Computed values

ZrPdZn11 (C2/m) was studied in r2SCAN, where its energy above hull (E_hull) equals 21 meV per atom, its E_coh per atom equals 2.23 eV per atom, its DOS(EF) equals 0.26 per eV per atom, its γ_band equals 7.9 mJ/(mol K²) and its crystal density equals 7.96 g/cm3.
Within r2SCAN, NiPd8Au2 (P-1) is found to have an energy above hull (E_hull) of 19 meV per atom, an E_coh per atom of 4.06 eV per atom, a DOS(EF) of 0.87 per eV per atom, a γ_band of 22.4 mJ/(mol K²), a crystal density of 13.01 g/cm3 and a SOC-corrected formation energy of -0.035 eV per atom.
MgIrGe (P-62m) was studied in r2SCAN, where its energy above hull (E_hull) equals 63 meV per atom, its E_coh per atom equals 4.71 eV per atom, its DOS(EF) equals 0.27 per eV per atom, its γ_band equals 1.92 mJ/(mol K²), its crystal density equals 10.07 g/cm3 and its SOC-corrected formation energy equals -0.455 eV per atom.
Ta5Nb (Cmmm) was studied in r2SCAN, where its energy above hull (E_hull) equals 9 meV per atom, its E_coh per atom equals 7.70 eV per atom, its DOS(EF) equals 1.27 per eV per atom, its γ_band equals 17.94 mJ/(mol K²), its crystal density equals 15.3 g/cm3 and its SOC-corrected formation energy equals -0.002 eV per atom.
CoRuAl2 (Fm-3m) was studied in r2SCAN, where its energy above hull (E_hull) equals 0.0 meV per atom, its E_coh per atom equals 5.19 eV per atom, its DOS(EF) equals 0.28 per eV per atom, its γ_band equals 2.64 mJ/(mol K²) and its crystal density equals 7.17 g/cm3.
CoZr4S8 (C2/m) was studied in r2SCAN, where its energy above hull (E_hull) equals 19 meV per atom, its E_coh per atom equals 5.57 eV per atom, its DOS(EF) equals 0.32 per eV per atom, its γ_band equals 9.8 mJ/(mol K²) and its crystal density equals 4.24 g/cm3.
Within r2SCAN, Sc5Ni2Bi (I4/mcm) is found to have an energy above hull (E_hull) of 18 meV per atom, an E_coh per atom of 4.44 eV per atom, a DOS(EF) of 0.88 per eV per atom, a γ_band of 16.56 mJ/(mol K²), a crystal density of 5.53 g/cm3 and a SOC-corrected formation energy of -0.463 eV per atom.
Within r2SCAN, SrZrRuO6 (P-31c) is found to have an energy above hull (E_hull) of 115 meV per atom, an E_coh per atom of 5.77 eV per atom, a DOS(EF) of 0.58 per eV per atom, a γ_band of 12.33 mJ/(mol K²) and a crystal density of 4.79 g/cm3.
CaLa3Ir2 (Ibam) was studied in r2SCAN, where its energy above hull (E_hull) equals 7 meV per atom, its E_coh per atom equals 5.31 eV per atom, its DOS(EF) equals 0.62 per eV per atom, its γ_band equals 8.76 mJ/(mol K²), its crystal density equals 7.76 g/cm3 and its SOC-corrected formation energy equals -0.602 eV per atom.
Within r2SCAN, HfTi4Ni (P4/mmm) is found to have an energy above hull (E_hull) of 83 meV per atom, an E_coh per atom of 5.04 eV per atom, a DOS(EF) of 1.05 per eV per atom, a γ_band of 14.82 mJ/(mol K²), a crystal density of 7.10 g/cm3 and a SOC-corrected formation energy of -0.086 eV per atom.
Within r2SCAN, Mn4PdS8 (C2/m) is found to have an energy above hull (E_hull) of 39 meV per atom, an E_coh per atom of 3.87 eV per atom, a DOS(EF) of 0.31 per eV per atom, a γ_band of 9.5 mJ/(mol K²) and a crystal density of 4.17 g/cm3.
Ta2Cr3Al (R-3m) was studied in r2SCAN, where its energy above hull (E_hull) equals 75 meV per atom, its E_coh per atom equals 5.07 eV per atom, its DOS(EF) equals 0.56 per eV per atom, its γ_band equals 7.92 mJ/(mol K²), its crystal density equals 10.78 g/cm3 and its SOC-corrected formation energy equals -0.079 eV per atom.
Within r2SCAN, CsTlPdF6 (Imma) is found to have an energy above hull (E_hull) of 86 meV per atom, an E_coh per atom of 3.36 eV per atom, a DOS(EF) of 0.18 per eV per atom, a γ_band of 3.87 mJ/(mol K²), a crystal density of 5.50 g/cm3 and a SOC-corrected formation energy of -1.991 eV per atom.
Within r2SCAN+rVV10, Y8SbTe4Se3 (R-3m) is found to have an energy above hull (E_hull) of 40 meV per atom, an E_coh per atom of 5.21 eV per atom, a DOS(EF) of 0.43 per eV per atom, a γ_band of 16.2 mJ/(mol K²), a crystal density of 6.05 g/cm3 and a SOC-corrected formation energy of -1.724 eV per atom.
Within r2SCAN, CaPdAl5 (P4/mmm) is found to have an energy above hull (E_hull) of 93 meV per atom, an E_coh per atom of 3.85 eV per atom, a DOS(EF) of 0.26 per eV per atom, a γ_band of 4.34 mJ/(mol K²) and a crystal density of 3.64 g/cm3.
Y2ZnGe2 (P4/mbm) was studied in r2SCAN, where its energy above hull (E_hull) equals 66 meV per atom, its E_coh per atom equals 4.28 eV per atom, its DOS(EF) equals 0.31 per eV per atom, its γ_band equals 3.65 mJ/(mol K²) and its crystal density equals 6.09 g/cm3.
Within r2SCAN, Y2TiNbSi2 (P-4m2) is found to have an energy above hull (E_hull) of 8 meV per atom, an E_coh per atom of 5.50 eV per atom, a DOS(EF) of 0.52 per eV per atom, a γ_band of 7.38 mJ/(mol K²) and a crystal density of 5.02 g/cm3.
Ca4MgIn3 (R-3m) was studied in r2SCAN, where its energy above hull (E_hull) equals 3 meV per atom, its E_coh per atom equals 2.63 eV per atom, its DOS(EF) equals 0.44 per eV per atom, its γ_band equals 8.24 mJ/(mol K²) and its crystal density equals 3.83 g/cm3.
Within r2SCAN, Pd5Se8 (F-43m) is found to have an energy above hull (E_hull) of 45 meV per atom, an E_coh per atom of 3.43 eV per atom, a DOS(EF) of 0.31 per eV per atom, a γ_band of 9.4 mJ/(mol K²) and a crystal density of 6.70 g/cm3.
Within r2SCAN, Mg5ZnIn2 (I4/mmm) is found to have an energy above hull (E_hull) of 70 meV per atom, an E_coh per atom of 1.91 eV per atom, a DOS(EF) of 0.33 per eV per atom, a γ_band of 6.24 mJ/(mol K²) and a crystal density of 4.04 g/cm3.
Within r2SCAN, V6O13 (C2/m) is found to have an energy above hull (E_hull) of 0.0 meV per atom, an E_coh per atom of 6.01 eV per atom, a DOS(EF) of 0.23 per eV per atom, a γ_band of 10.5 mJ/(mol K²) and a crystal density of 3.95 g/cm3. Measurements on it find a density of 3.9 g/cm³ (monoclinic).
Within r2SCAN, Fe12CoGe3 (Pm-3m) is found to have an energy above hull (E_hull) of 64 meV per atom, an E_coh per atom of 4.55 eV per atom, a DOS(EF) of 0.68 per eV per atom, a γ_band of 25.6 mJ/(mol K²) and a crystal density of 8.19 g/cm3.
Mg2Ag9Al4 (P-3m1) was studied in r2SCAN, where its energy above hull (E_hull) equals 66 meV per atom, its E_coh per atom equals 2.95 eV per atom, its DOS(EF) equals 0.24 per eV per atom, its γ_band equals 8.4 mJ/(mol K²) and its crystal density equals 7.33 g/cm3.
Cu6Zn3Al (P21/m) was studied in r2SCAN, where its energy above hull (E_hull) equals 18 meV per atom, its E_coh per atom equals 3.27 eV per atom, its DOS(EF) equals 0.26 per eV per atom, its γ_band equals 6.1 mJ/(mol K²) and its crystal density equals 8.15 g/cm3.
Y8AsP3Te3 (R-3m) was studied in r2SCAN+rVV10, where its energy above hull (E_hull) equals 55 meV per atom, its E_coh per atom equals 5.39 eV per atom, its DOS(EF) equals 0.44 per eV per atom, its γ_band equals 15.6 mJ/(mol K²), its crystal density equals 5.22 g/cm3 and its SOC-corrected formation energy equals -1.660 eV per atom.
CrPt2Zn (I4/mmm) was studied in r2SCAN, where its energy above hull (E_hull) equals 32 meV per atom, its E_coh per atom equals 4.60 eV per atom, its DOS(EF) equals 0.54 per eV per atom, its γ_band equals 5.08 mJ/(mol K²), its crystal density equals 14.7 g/cm3 and its SOC-corrected formation energy equals -0.501 eV per atom.
Cr2ZrTe4 (C2/m) was studied in r2SCAN+rVV10, where its energy above hull (E_hull) equals 35 meV per atom, its E_coh per atom equals 4.00 eV per atom, its DOS(EF) equals 0.37 per eV per atom, its γ_band equals 6.09 mJ/(mol K²), its crystal density equals 6.37 g/cm3 and its SOC-corrected formation energy equals -0.639 eV per atom.
YFeB2 (Pnma) was studied in r2SCAN, where its energy above hull (E_hull) equals 61 meV per atom, its E_coh per atom equals 5.71 eV per atom, its DOS(EF) equals 0.27 per eV per atom, its γ_band equals 2.60 mJ/(mol K²) and its crystal density equals 5.84 g/cm3.
Y4Mg3Cu (P4/mmm) was studied in r2SCAN, where its energy above hull (E_hull) equals 23 meV per atom, its E_coh per atom equals 3.31 eV per atom, its DOS(EF) equals 0.73 per eV per atom, its γ_band equals 13.84 mJ/(mol K²) and its crystal density equals 3.95 g/cm3.
Within r2SCAN, Ta2Mn21C6 (Fmm2) is found to have an energy above hull (E_hull) of 140 meV per atom, an E_coh per atom of 4.47 eV per atom, a DOS(EF) of 0.50 per eV per atom, a γ_band of 33.9 mJ/(mol K²), a crystal density of 8.43 g/cm3 and a SOC-corrected formation energy of -0.009 eV per atom.
Ag6In (R-3) was studied in r2SCAN, where its energy above hull (E_hull) equals 50 meV per atom, its E_coh per atom equals 2.79 eV per atom, its DOS(EF) equals 0.29 per eV per atom, its γ_band equals 4.76 mJ/(mol K²) and its crystal density equals 10 g/cm3.
Within r2SCAN, BaCaAu (Pbca) is found to have an energy above hull (E_hull) of 11 meV per atom, an E_coh per atom of 3.11 eV per atom, a DOS(EF) of 0.80 per eV per atom, a γ_band of 5.70 mJ/(mol K²), a crystal density of 5.73 g/cm3 and a SOC-corrected formation energy of -0.609 eV per atom.